DFT results

HSE06 run on SrFeCoSi2 [F222] finished: cell volume (20 atoms) = 333.7 Å³
PBE run on KB3O5 [Cc] finished: volume of the conventional unit cell (Z = 4) = 517.3 Å³
PBEsol run on Al3GaN3P [Cm] finished: unit cell volume = 204.6 Å³, number of formula units Z = 2
r2SCAN+rVV10 run on AgCrTe2 [R-3m] finished: unit cell volume (hexagonal axes) = 338.3 Å³, number of formula units Z = 3
PBEsol run on MgZnSe2 [Pna21] finished: cell volume V = 387.8 Å³, number of formula units Z = 4
r2SCAN run on Zr36ReAl17C18 [Amm2] finished: unit cell volume = 2498 Å³, number of formula units Z = 2
PBE run on Cs2NaMn3F12 [C2/m] finished: cell volume = 657.4 Å³, number of atoms in the cell = 36
r2SCAN run on Ho5Zr3Ir2Al2 [F-43m] finished: cell volume = 2243 Å³, number of formula units Z = 8
HSE06 run on BeZnSn2As4 [I-4] finished: cell volume = 379.9 Å³, number of formula units Z = 2, volume per atom = 23.75 Å³
PBE+U run on Tb2EuNi2 [C2/m] finished: unit cell volume (Z = 4) = 486.4 Å³, volume per atom = 24.32 Å³
SevenNet-l3i5 (machine-learned potential) run on HfTaIr2 [Pm] finished: conventional cell volume = 68.77 Å³, number of atoms in the cell = 4, volume per atom = 17.19 Å³
revTPSS run on pyrite-type RuS2 [Pa-3] finished: volume of the conventional unit cell = 177.6 Å³, number of atoms in the cell = 12
r2SCAN run on Zr2Rh3Pd3 [Pmmm] finished: volume of the conventional unit cell = 124.8 Å³, number of formula units Z = 1
HSEsol run on KSc2InTe4 [R-3m] finished: unit cell volume (hexagonal axes, Z = 3) = 733.9 Å³, volume per atom = 30.58 Å³
r2SCAN+U run on La2CoRhO6 [C2/m] finished: unit cell volume (Z = 2) = 246.6 Å³
PBE+D3(BJ) run on AlSb [F-43m] finished: volume of the conventional unit cell (8 atoms) = 235.7 Å³, volume per atom = 29.46 Å³
rev-vdW-DF2 run on Mo4Se3Te5 [Pm] finished: volume of the unit cell = 281.8 Å³, number of formula units Z = 1
r2SCAN run on La3BiSe2 [P-3m1] finished: unit-cell volume = 186.9 Å³, number of formula units Z = 1
HSE06 run on Sn8PbSi [I-4] finished: volume of the unit cell (20 atoms) = 678.2 Å³
MACE-MPA-0 (machine-learned potential) run on ZrSi3C2Ge2 [Cm] finished: volume of the conventional unit cell (Z = 2) = 240.4 Å³
PBE run on Rh [P63/mmc] finished: volume of the unit cell = 56.00 Å³, number of atoms in the cell = 4
PET-OMat-S (machine-learned potential) run on 2H-GeC finished: volume of the conventional unit cell (Z = 2) = 48.84 Å³
r2SCANh run on CsAuO2 [C2/c] finished: volume of the conventional unit cell = 397.9 Å³, number of atoms in the cell = 16, volume per atom = 24.87 Å³
PET-MAD-S 1.6 (machine-learned potential) run on BaSrLa2Au8 [Immm] finished: conventional cell volume = 615.3 Å³, number of formula units Z = 2